Simulation summary

We ran r2SCAN meta-GGA on O6PtTi2 (P21/c) and found that its unit cell volume is 190.8 Å³ and its number of formula units Z is 2.
When Au2Ga2Sn (P3m1) is calculated with r2SCAN meta-GGA, the unit cell volume (Z = 1) is 106.4 Å³.
When LuO4P (P6422) is calculated with DFT (PBEsol), the unit cell volume (Z = 3) is 245.3 Å³.
When Ge3Lu2Y2 (I213) is calculated with r2SCAN meta-GGA, the unit cell volume is 663.0 Å³ and the number of formula units Z is 4.
We ran DFT (PBEsol) on Mg7S4Se3 (R3m) and found that its unit cell volume (hexagonal axes) is 1009 Å³ and its number of formula units Z is 3.
When Al13Mg16 (I-43m) is calculated with r2SCAN meta-GGA, the unit cell volume is 1139 Å³ and the number of formula units Z is 2.
We ran SevenNet-0 (machine-learned potential) on Ni3Sn4 (C2/m) and found that its unit cell volume is 256.2 Å³ and its number of atoms in the cell is 14.
When NiRuSc2 (Fm-3m) is calculated with revTPSS, the unit cell volume is 250.6 Å³ and the number of atoms in the cell is 16.
We ran SevenNet-l3i5 (machine-learned potential) on LaPdSb2 (P4/nmm) and found that its unit cell volume (8 atoms) is 208.2 Å³ and its volume per atom is 26.02 Å³.
When TaW6 (R-3m) is calculated with vdW-DF2, the unit cell volume (hexagonal axes, Z = 3) is 364.0 Å³.
We ran MACE-MPA-0 (machine-learned potential) on HgPb2Te3 (Immm) and found that its unit cell volume is 400.8 Å³ and its number of atoms in the cell is 12.
When CaGeLi (P63/mmc) is calculated with BEEF-vdW, the unit cell volume is 132.6 Å³ and the number of formula units Z is 2.